Rh2MnAl in P4/mmm; DFT (r2SCAN); λ_dip (reflectance) 430 nm; minimum reflectance of the dip 43 %
Ca2Si3 in Cmcm; DFT (r2SCAN); λ_dip (reflectance) 530 nm; minimum reflectance of the dip 22 %
ScRhAu2 in I4/mmm; DFT (r2SCAN); λ_dip (reflectance) 690 nm; minimum reflectance of the dip 49 %
Ti2WPt in P4/mmm; DFT (r2SCAN); λ_dip (reflectance) 400 nm; minimum reflectance of the dip 45 %
Ir2ZnB in P63/mmc; DFT (r2SCAN); λ_dip (reflectance) 680 nm; minimum reflectance of the dip 51 %
EuNi2Si2N in I4/mmm; DFT (r2SCAN); λ_dip (reflectance) 410 nm; minimum reflectance of the dip 28 %
cubic niobium carbide; DFT (r2SCAN); λ_dip (reflectance) 450 nm; minimum reflectance of the dip 33 %
Ba2Zn4GaAl3 in P-4m2; DFT (r2SCAN); λ_dip (reflectance) 500 nm; minimum reflectance of the dip 52 %
TaIrB3 in Cmcm; DFT (r2SCAN); λ_dip (reflectance) 520 nm; minimum reflectance of the dip 48 %
La2Cu5Zn12 in R-3m; DFT (r2SCAN); λ_dip (reflectance) 610 nm; minimum reflectance of the dip 60 %
Sb2Se in P2/m; r2SCAN+rVV10; λ_dip (reflectance) 640 nm; minimum reflectance of the dip 72 %
Ti2CrNiRh2Al2 in P-4m2; DFT (r2SCAN); λ_dip (reflectance) 460 nm; minimum reflectance of the dip 47 %
Au4Zn3Ga in I4/mmm; DFT (r2SCAN); λ_dip (reflectance) 470 nm; minimum reflectance of the dip 70 %
Y4PtTeS2 in P2/m; DFT (r2SCAN); λ_dip (reflectance) 540 nm; minimum reflectance of the dip 25 %
HfNbBi in C2/m; DFT (r2SCAN); λ_dip (reflectance) 400 nm; minimum reflectance of the dip 48 %
La2RhIr3Ga4 in P-4m2; DFT (r2SCAN); λ_dip (reflectance) 630 nm; minimum reflectance of the dip 52 %
Ca2TaPt4Ge3 in P-4m2; DFT (r2SCAN); λ_dip (reflectance) 610 nm; minimum reflectance of the dip 45 %
Sr2AuGeSi2 in Fmmm; DFT (r2SCAN); λ_dip (reflectance) 620 nm; minimum reflectance of the dip 39 %
CuAu2InTe4 in I-42m; r2SCAN+rVV10; λ_dip (reflectance) 660 nm; minimum reflectance of the dip 15 %
Mg4ZnSn3 in P4/mmm; DFT (r2SCAN); λ_dip (reflectance) 570 nm; minimum reflectance of the dip 75 %
CaGa2Al in Cmcm; DFT (r2SCAN); λ_dip (reflectance) 600 nm; minimum reflectance of the dip 56 %
Y3AuIn3Ge2 in P-62m; DFT (r2SCAN); λ_dip (reflectance) 670 nm; minimum reflectance of the dip 51 %
Sr2PdZn3Sn4 in P-4m2; DFT (r2SCAN); λ_dip (reflectance) 610 nm; minimum reflectance of the dip 48 %
SrScAu in P4/nmm; DFT (r2SCAN); λ_dip (reflectance) 510 nm; minimum reflectance of the dip 43 %
Y2Zn in Pnma; DFT (r2SCAN); λ_dip (reflectance) 460 nm; minimum reflectance of the dip 48 %
La2AlGe3 in Imm2; DFT (r2SCAN); λ_dip (reflectance) 530 nm; minimum reflectance of the dip 44 %
Sr3Fe2ZrO9 in P-3m1; r2SCAN+U; λ_dip (reflectance) 550 nm; minimum reflectance of the dip 10 %
Sc5MgNi4 in P4/mmm; DFT (r2SCAN); λ_dip (reflectance) 440 nm; minimum reflectance of the dip 37 %
CaPtZnGe2 in I-4m2; DFT (r2SCAN); λ_dip (reflectance) 690 nm; minimum reflectance of the dip 39 %
La2RuCu in Fm-3m; DFT (r2SCAN); λ_dip (reflectance) 460 nm; minimum reflectance of the dip 46 %
Nd3Ag4Sn4 in Immm; DFT (r2SCAN); λ_dip (reflectance) 630 nm; minimum reflectance of the dip 47 %
cesium tetrachlorochromate(II) in I4/mmm; r2SCAN+U+rVV10; λ_dip (reflectance) 690 nm; minimum reflectance of the dip 3 %